Calculated properties

[DFT (r2SCAN)] CaMn4Se8 (space group R-3m, No. 166): energy above hull = 57 meV/atom, cohesive energy = 3.62 eV/atom, states at Fermi level = 0.51 per eV per atom, unenhanced Sommerfeld coefficient = 15.6 mJ/(mol K²), density = 4.57 g/cm³
[DFT (r2SCAN)] Mn6Co5Ir (space group Immm, No. 71): energy above hull = 64 meV/atom, cohesive energy = 4.35 eV/atom, states at Fermi level = 0.71 per eV per atom, unenhanced Sommerfeld coefficient = 20.2 mJ/(mol K²), density = 9.47 g/cm³, formation energy with spin-orbit coupling = -0.174 eV/atom
[PBEsol+DMFT] HfVPb3S10 (space group P3m1): electronic heat capacity coefficient γ = 83.88 mJ/(mol K²)
[DFT (r2SCAN)] Zr3O3N2 (space group Cm, No. 8): vibrational entropy (50 K) = 6.4 J/(mol K), vibrational entropy (100 K) = 30.4 J/(mol K), vibrational entropy (200 K) = 89.6 J/(mol K), vibrational entropy (298 K) = 142.4 J/(mol K), vibrational entropy (600 K) = 260.8 J/(mol K), vibrational entropy (1000 K) = 357.6 J/(mol K)
[DFT (r2SCAN)] Ca5In2P6 (space group Pbam, No. 55): isochoric heat capacity (50 K) = 73 J/(mol K), isochoric heat capacity (100 K) = 182 J/(mol K), isochoric heat capacity (200 K) = 273 J/(mol K), isochoric heat capacity (298 K) = 299 J/(mol K), isochoric heat capacity (600 K) = 317 J/(mol K), isochoric heat capacity (1000 K) = 322 J/(mol K)
[r2SCAN+rVV10] amorphous Al0.7Zr0.24Si0.06O0.66N0.66 (remark: a learned potential made the glass): vibrational entropy at 300 K = 1.68 k_B per atom, zero-point energy = 87.4 meV/atom
[DFT (r2SCAN)] MgCd2S3 (space group Immm, No. 71): lowest optical phonon at the zone centre (negative if imaginary) = 82.28 cm⁻¹, mean linear thermal expansion coefficient at 300 K = 16.78 10⁻⁶/K, mean Grüneisen parameter at 300 K = 2.078, heat capacity at constant pressure at 300 K = 145.02 J/(mol K), entropy at 298.15 K = 203.58 J/(mol K)
[DFT (PBEsol)] hexagonal trisodium antimonide (Na3Sb): lowest optical phonon at the zone centre (negative if imaginary) = 46.07 cm⁻¹, mean linear thermal expansion coefficient at 300 K = 25.45 10⁻⁶/K, thermal expansion coefficient across the c axis at 300 K = 30.16 10⁻⁶/K, thermal expansion coefficient along the c axis at 300 K = 16.05 10⁻⁶/K, mean Grüneisen parameter at 300 K = 1.142, heat capacity at constant pressure at 300 K = 99.20 J/(mol K)
[DFT (r2SCAN)] potassium tetrafluorocuprate(II) (K2CuF4) (space group Cmce, No. 64): vibrational entropy (50 K) = 20.3 J/(mol K), vibrational entropy (100 K) = 69.3 J/(mol K), vibrational entropy (200 K) = 153.3 J/(mol K), vibrational entropy (298 K) = 213.5 J/(mol K), vibrational entropy (600 K) = 329.0 J/(mol K), vibrational entropy (1000 K) = 416.5 J/(mol K)
[r2SCAN+rVV10] platinum sesquisulfide (Pt2S3) (space group R-3m, No. 166): isochoric heat capacity (50 K) = 23.0 J/(mol K), isochoric heat capacity (100 K) = 56.5 J/(mol K), isochoric heat capacity (200 K) = 96.5 J/(mol K), isochoric heat capacity (298 K) = 110.5 J/(mol K), isochoric heat capacity (600 K) = 121.0 J/(mol K), isochoric heat capacity (1000 K) = 123.5 J/(mol K)
[DFT (r2SCAN)] α-Fe6Ga5: isochoric heat capacity (50 K) = 66 J/(mol K), isochoric heat capacity (100 K) = 163 J/(mol K), isochoric heat capacity (200 K) = 236 J/(mol K), isochoric heat capacity (298 K) = 256 J/(mol K), isochoric heat capacity (600 K) = 270 J/(mol K), isochoric heat capacity (1000 K) = 273 J/(mol K)
[DFT (r2SCAN)] Ba2SrPd2 (space group Immm, No. 71): energy above hull = 60 meV/atom, cohesive energy = 3.27 eV/atom, states at Fermi level = 0.51 per eV per atom, unenhanced Sommerfeld coefficient = 6.05 mJ/(mol K²), density = 5.39 g/cm³
[r2SCAN+rVV10] La8Bi3Sb3 (space group C2, No. 5): energy above hull = 13 meV/atom, cohesive energy = 4.79 eV/atom, states at Fermi level = 1.03 per eV per atom, unenhanced Sommerfeld coefficient = 34.0 mJ/(mol K²), density = 7.50 g/cm³, formation energy with spin-orbit coupling = -1.224 eV/atom
[DFT (r2SCAN)] Sc4Sb2AsS (space group P2/m, No. 10): energy above hull = 44 meV/atom, cohesive energy = 4.84 eV/atom, states at Fermi level = 0.29 per eV per atom, unenhanced Sommerfeld coefficient = 5.52 mJ/(mol K²), density = 4.97 g/cm³, formation energy with spin-orbit coupling = -1.458 eV/atom
[PBEsol+DMFT] FePSe (space group Immm, No. 71), in the unit cell of TiPSe: electronic heat capacity coefficient γ = 14.520 mJ/(mol K²)
[r2SCAN+rVV10] K2TlNpTe4 (space group P2/m, No. 10): cohesive energy = 3.37 eV/atom, states at Fermi level = 0.19 per eV per atom, unenhanced Sommerfeld coefficient = 3.68 mJ/(mol K²), density = 5.89 g/cm³, formation energy with spin-orbit coupling = -0.950 eV/atom
[DFT (r2SCAN)] Pt2CuZn (space group Fm-3m, No. 225): energy above hull = 1 meV/atom, cohesive energy = 4.60 eV/atom, states at Fermi level = 0.16 per eV per atom, unenhanced Sommerfeld coefficient = 1.48 mJ/(mol K²), density = 15.73 g/cm³, formation energy with spin-orbit coupling = -0.387 eV/atom
[r2SCAN+rVV10] amorphous In95Ge5 oxide (remark: a learned potential made the glass): vibrational entropy at 300 K = 2.69 k_B per atom, zero-point energy = 60.7 meV/atom
[DFT (r2SCAN)] HfNiBC (space group P4/nmm): energy above hull = 32 meV/atom, cohesive energy = 6.89 eV/atom, states at Fermi level = 0.49 per eV per atom, unenhanced Sommerfeld coefficient = 4.64 mJ/(mol K²), density = 10.37 g/cm³, formation energy with spin-orbit coupling = -0.681 eV/atom
[r2SCAN+rVV10] Sr2ScHfAs4 (space group P2/m, No. 10): energy above hull = 56 meV/atom, cohesive energy = 4.72 eV/atom, states at Fermi level = 0.31 per eV per atom, unenhanced Sommerfeld coefficient = 5.84 mJ/(mol K²), density = 5.87 g/cm³, formation energy with spin-orbit coupling = -1.343 eV/atom
[DFT (r2SCAN)] Ti2SbP (space group P63/mmc): energy above hull = 0.0 meV/atom, cohesive energy = 4.84 eV/atom, states at Fermi level = 0.35 per eV per atom, unenhanced Sommerfeld coefficient = 3.28 mJ/(mol K²), density = 5.72 g/cm³, formation energy with spin-orbit coupling = -1.016 eV/atom
[DFT (r2SCAN)] AgScV2O7 (space group C2, No. 5): vibrational entropy (50 K) = 31 J/(mol K), vibrational entropy (100 K) = 80 J/(mol K), vibrational entropy (200 K) = 174 J/(mol K), vibrational entropy (298 K) = 249 J/(mol K), vibrational entropy (600 K) = 410 J/(mol K), vibrational entropy (1000 K) = 542 J/(mol K)
[DFT (r2SCAN)] Bi3ScO6 (space group R-3, No. 148): vibrational entropy (50 K) = 37 J/(mol K), vibrational entropy (100 K) = 95 J/(mol K), vibrational entropy (200 K) = 198 J/(mol K), vibrational entropy (298 K) = 277 J/(mol K), vibrational entropy (600 K) = 436 J/(mol K), vibrational entropy (1000 K) = 560 J/(mol K)
[PBEsol+DMFT] LaCuO3 (space group R-3c, No. 167), ε_biax = +1% in the (0001) plane, all other strains zero: electronic heat capacity coefficient γ = 3.815 mJ/(mol K²)
[DFT (r2SCAN)] BaRhSn3 (space group I4mm, No. 107): energy above hull = 0.0 meV/atom, cohesive energy = 4.10 eV/atom, states at Fermi level = 0.38 per eV per atom, unenhanced Sommerfeld coefficient = 4.45 mJ/(mol K²), density = 7.45 g/cm³, formation energy with spin-orbit coupling = -0.646 eV/atom
[PBEsol+DMFT] BaIrNiAs2 (space group I-4m2), (100) surface, 6.0 Å film: electronic heat capacity coefficient γ = 4.605 mJ/(mol K²)
[DFT (r2SCAN)] La2CrRh3As4 (space group P-4m2): energy above hull = 24 meV/atom, cohesive energy = 4.92 eV/atom, states at Fermi level = 0.44 per eV per atom, unenhanced Sommerfeld coefficient = 10.4 mJ/(mol K²), density = 8.23 g/cm³
[DFT (r2SCAN)] Ta2CoB2 (space group P4/mbm, No. 127): energy above hull = 18 meV/atom, cohesive energy = 7.31 eV/atom, states at Fermi level = 0.31 per eV per atom, unenhanced Sommerfeld coefficient = 3.70 mJ/(mol K²), density = 13.16 g/cm³, formation energy with spin-orbit coupling = -0.706 eV/atom
[r2SCAN, harmonic] Ti5Si4 (space group Pnma, No. 62): vibrational entropy at 298 K by r2SCAN = 189.9 J/(mol K), highest phonon at Γ without the LO shift by r2SCAN = 497 cm⁻¹, most imaginary phonon (negative, or 0 if there is none) by r2SCAN = 0 cm⁻¹, lowest optical phonon at Γ (negative if imaginary) by r2SCAN = 98 cm⁻¹, mean phonon frequency by r2SCAN = 280 cm⁻¹, zero-point energy by r2SCAN = 52.1 meV per atom
[PBEsol+DMFT at 600 K with a fixed double counting] Hf2ZrNi9 (space group P-3m1, No. 164), double counting: fixed, bands: pbesol, kelvin: 600: magnetic ions' share of the states at the poorer edge of the gap by DMFT, taken as 0 if there is no gap or a wide band sets it = 0.00 %, electronic heat capacity coefficient by DMFT = 13 mJ/(mol K²)
[r2SCAN+U] BaSrCeFeO6 (space group F-43m, No. 216): energy above hull = 85 meV/atom, states at Fermi level = 0.22 per eV per atom, unenhanced Sommerfeld coefficient = 5.1 mJ/(mol K²), density = 6.02 g/cm³
[DFT (r2SCAN)] ScMgPt4Ga2 (space group P4/mmm, No. 123): energy above hull = 74 meV/atom, cohesive energy = 5.17 eV/atom, states at Fermi level = 0.28 per eV per atom, unenhanced Sommerfeld coefficient = 5.20 mJ/(mol K²), density = 13.19 g/cm³, formation energy with spin-orbit coupling = -0.866 eV/atom